B-Ta₂O₅, Cuᵢ center
functional: hybrid DFT (HSE06)
remark: further charges may be stable
zero phonon line (hole capture at charge +1): 2.56 eV
relaxation energy (hole capture at charge +1): 1.38 eV
mean phonon energy (hole capture at charge +1): 50 meV
lower bound on the Huang Rhys factor (hole capture at charge +1): 27.4
classical barrier to nonradiative capture (hole capture at charge +1): 0.25 eV
emission peak if radiative (hole capture at charge +1): 1.18 eV

ordered Hf₀.₈₇₅Zr₀.₁₂₅O₂ [No. 2], Zrᵢ center
functional: r2SCAN with HSE06 band edges
remark: further charges may be stable
zero phonon line (hole capture at charge +3): 2.94 eV
relaxation energy (hole capture at charge +3): 0.87 eV
mean phonon energy (hole capture at charge +3): 69 meV
lower bound on the Huang Rhys factor (hole capture at charge +3): 12.5
emission peak if radiative (hole capture at charge +3): 2.07 eV

double perovskite Ba₂InTaO₆, V_Ta center
functional: r2SCAN with HSE06 band edges
zero phonon line (electron capture at charge -1): 3.61 eV
relaxation energy (electron capture at charge -1): 2.59 eV
mean phonon energy (electron capture at charge -1): 43 meV
lower bound on the Huang Rhys factor (electron capture at charge -1): 59.9
classical barrier to nonradiative capture (electron capture at charge -1): 0.10 eV
emission peak if radiative (electron capture at charge -1): 1.03 eV

zircon-type LuVO₄, Cl_O center
functional: r2SCAN with HSE06 band edges
remark: further charges may be stable
zero phonon line (hole capture at charge 0): 3.29 eV
relaxation energy (hole capture at charge 0): 0.93 eV
mean phonon energy (hole capture at charge 0): 75 meV
lower bound on the Huang Rhys factor (hole capture at charge 0): 12.3
classical barrier to nonradiative capture (hole capture at charge 0): 1.51 eV
emission peak if radiative (hole capture at charge 0): 2.36 eV

m-ZrO₂, Nb_Zr center
functional: hybrid DFT (HSE06)
zero phonon line (hole capture at charge 0): 3.66 eV
relaxation energy (hole capture at charge 0): 0.91 eV
mean phonon energy (hole capture at charge 0): 80 meV
lower bound on the Huang Rhys factor (hole capture at charge 0): 11.4
classical barrier to nonradiative capture (hole capture at charge 0): 2.08 eV
emission peak if radiative (hole capture at charge 0): 2.75 eV

cubic Sc2O3 [Ia-3], Zr on Sc's site, site 8a at 0 0 0
functional: hybrid DFT (HSE06)
zero phonon line (hole capture at charge 0): 5.09 eV
relaxation energy (hole capture at charge 0): 1.09 eV
mean phonon energy (hole capture at charge 0): 64 meV
lower bound on the Huang Rhys factor (hole capture at charge 0): 16.9
classical barrier to nonradiative capture (hole capture at charge 0): 3.68 eV
emission peak if radiative (hole capture at charge 0): 4.00 eV

Ba₆SnNb₄O₁₈ [No. 166], Nd_Ba center, Wyckoff 6c, x = 0, y = 0, z = 0.09
functional: r2SCAN with HSE06 band edges
remark: further charges may be stable
zero phonon line (hole capture at charge 0): 3.98 eV
relaxation energy (hole capture at charge 0): 0.88 eV
mean phonon energy (hole capture at charge 0): 79 meV
lower bound on the Huang Rhys factor (hole capture at charge 0): 11.2
classical barrier to nonradiative capture (hole capture at charge 0): 2.73 eV
emission peak if radiative (hole capture at charge 0): 3.10 eV